Computed values

| crystal | space group | functional | magnetic moment per atom [μB per atom] |
|---|---|---|---|
| Li3BC2 | Cm | vdW-DF-cx | 0.00 |
| Sc₃Bi₂Te | C2/m | r2SCAN+rVV10 | 0.00 |
| ScSi₃ | Pmma | r2SCAN | 0.00 |
| ZnGa₂SiAs₄ | I-42m | r2SCAN | 0.00 |
| MnFe₂Si₃ | Cmmm | PBEsol+SOC | 0.68 |
| YbOs3PtSb12 | R-3 | r2SCAN | 0.00 |
| MnPd8Al2 | C2/m | r2SCAN | 0.00 |
| La₂YGa₂ | P4/mbm | r2SCAN | 0.00 |
| TiFeRhSn | F-43m | r2SCAN | 0.00 |
| BaLaSi | Pnma | r2SCAN | 0.29 |
| InTi2AlSb4 | R3m | HISS | 0.30 |
| IrNi2Pd3 | Amm2 | PBEsol | 0.44 |
| BaMn(BO₃)₂ | R-3 | r2SCAN+U | 0.00 |
| NaRh₂Sn₂ | P4/mbm | r2SCAN | 0.00 |
| NiPdAg | P4/nmm | r2SCAN | 0.32 |
| Li₆Ba₆BeB₄₇ | P4mm | r2SCAN | 0.00 |
| ScHfRhCo | F-43m | OFR2 | 0.25 |
| W₅Mo₄Re₃C₁₂ | P4/mmm | r2SCAN | 0.00 |
| KIn₃Al₄Se₈ | P1 | r2SCAN+rVV10 | 0.00 |
| MgAl₂SiC₃ | Pbca | r2SCAN | 0.00 |
| La₂Co₄Cu₅Ag | Pmmm | r2SCAN | 0.00 |
| NaRuO4 | I41/a | HSE06 | 0.00 |
| SrInIrO₆ | P-31c | r2SCAN | 0.22 |
| ordered In₀.₄Ga₀.₆N | P3m1 | r2SCAN | 0.00 |
| LaNiGeN | P4/nmm | r2SCAN | 0.00 |
| Pt₂Ga₂Si | P-3m1 | r2SCAN | 0.00 |
| HfFe₄Ge₂ | P4₂/mnm | r2SCAN | 1.37 |
| Sc₂Cd₃In₃ | Pmmm | r2SCAN | 0.00 |
| SrHfSnS₅ | Cmc2₁ | r2SCAN | 0.00 |
| CeNp₃S₄ | Cmmm | r2SCAN | 0.00 |
| B2 CoGa | - | r2SCAN | 0.00 |
| Na2Au | Fm-3m | r2SCAN | 0.00 |